Pd4Zr3 in R-3, No. 148 | DFT (r2SCAN) | reflectance (λ = 450 nm) 42 % | reflectance (λ = 550 nm) 43 % | reflectance (λ = 633 nm) 51 % | reflectance (λ = 650 nm) 53 %
TaOCl2Br in C2/m, neutral Ta vacancy, 30-atom cell, from the pure elements | rVV10 | E_f 10.4 eV
AuAgCs2 in Amm2, No. 38 | DFT (r2SCAN) | σ_abs/V for a small spherical nanoparticle in water at λ = 400–700 nm 23 μm²/μm³ | σ_abs/V for a small spherical nanoparticle in water at λ = 700–1350 nm 6.5 μm²/μm³
RhZrAs in F-43m, No. 216 | MS2 | hole conductivity effective mass (directional harmonic mean) 0.363 m0